r²SCAN gives Pd₇Tl (Fm-3m, No. 225) (on the lattice of Pd7Al) a DOS near E_F (about ±0.2 eV) of 1.246 states/eV per atom. r²SCAN gives Ca3PdPt2 (Cmmm) a calculated band gap with SOC of 0.00 eV. GGA-PBEsol predicts that ZrMn₆GaSi₅ (P-6m2, No. 187) has a DOS near E_F (about ±0.4 eV) of 0.786 states/eV per atom, a near-E_F spin polarization of 26.35 % and a maximum spin magnetic moment on a single atom of 1.577 μB. r2SCAN+D3(BJ) gives Po₂As₂Se (R-3m, No. 166) a calculated density of 7.792 g cm⁻³, a mean NN distance of 2.854 Å, a cell parameter a of 4.035 Å, a unit-cell parameter c of 29.33 Å and a mean bond length between the Po site and its 3 nearest neighbours of 2.875 Å. r²SCAN predicts that Pd₇Bi₃ (C2/m, No. 12) has a real part of the relative permittivity at 633 nm of -6.9 and an optical dielectric constant (imaginary part, 633 nm) of 25. r2SCAN+rVV10 gives C33H20 (I-4) an energy above hull (E_hull) of 337 meV/atom, a cohesive energy (E_coh) of 5.47 eV/atom and a calculated density of 1.24 g cm⁻³. r2SCAN+rVV10 predicts that CdGe₃Br₈ (R-3m, No. 166) has an effective mass of electrons in the (001) plane of 0.32 m0 and a m_e* along c of 2.6 m0. r²SCAN predicts that Ca₂Cu₂In (Immm, No. 71) has a worst-axis ρ_0λ of 35.3 ×10⁻¹⁶ Ω m². r2SCAN shifted to the HSE06 gap gives Nb2Te3O11 (P21212) a long-wavelength index of refraction of 2.09, an electronic part of the relative permittivity (ε_el) of 4.37, a n at 589 nm of 2.16, an optical anisotropy Δn in the long-wavelength limit of 0.077, a birefringence at a wavelength of 589 nm of 0.088 and a ν_d of 23. PET-OMAD-S+D3(BJ) (machine-learned potential) gives TiGeO₄ (I-4m2, No. 119) (+2.4% biaxial strain in the (001) plane, other dimensions held) an elastic strain energy of 16.90 meV/atom and a mean biaxial stress (tension positive) of 9.694 GPa. r2SCAN with spin–orbit coupling gives VRh2Pt (P4/mmm) an orbital moment per V atom (M ∥ a) of -0.008 μB. r2SCAN+rVV10 predicts that La₄Bi₂O (I4/mmm, No. 139) has an E_form of -1.61 eV/atom.